Computed values

We ran r²SCAN on NiPtP4 (space group P21/c, monoclinic) and found that its volume of the unit cell is 175.3 Å³ and its number of atoms in the cell is 12.
When Rb3RhO3 (space group Cmcm, orthorhombic) is calculated with r²SCAN, the volume of the unit cell (Z = 4) is 617.4 Å³.
When Zn4AtI7 (space group Cm, monoclinic) is calculated with r2SCAN+rVV10, the volume of the unit cell is 772.1 Å³, the number of atoms in the cell is 24 and the volume per atom is 32.17 Å³.
We ran r²SCAN on LaZnO2 (space group P4/nmm, tetragonal) and found that its volume of the unit cell (Z = 20) is 1163 Å³.
We ran AM05 on CsKS (space group P42/mmc, tetragonal) and found that its volume of the unit cell (6 atoms) is 239.5 Å³.
We ran PET-OMat-S (machine-learned potential) on Na3Ca3AsSb2 (space group P-62m) and found that its volume of the unit cell (Z = 1) is 250.6 Å³ and its volume per atom is 27.84 Å³.
When Sn3Si3N8 (space group R3) is calculated with GGA-PBEsol, the volume of the unit cell (hexagonal axes, 42 atoms) is 510.1 Å³ and the volume per atom is 12.15 Å³.
When Sc12Co6Si (space group Im-3) is calculated with r²SCAN, the volume of the unit cell (Z = 2) is 704.5 Å³ and the volume per atom is 18.54 Å³.
We ran AM05 on La3FeGe (space group P4mm, tetragonal) and found that its volume of the unit cell (Z = 1) is 132.6 Å³.
We ran r²SCAN on Rh5Sn (space group Cmmm) and found that its volume of the unit cell is 175.6 Å³ and its number of formula units Z is 2.
We ran r2SCAN+rVV10 on Fe2RuPdP4 (space group P21/m, monoclinic) and found that its volume of the unit cell is 410.9 Å³ and its number of formula units Z is 4.
We ran SevenNet-l3i5 (machine-learned potential) on CaRhC (space group P42/mmc, tetragonal) (remark: doubtful: it relaxed to a cell whose proportions differ from the given one's by over 8%) and found that its volume of the unit cell (6 atoms) is 105.1 Å³.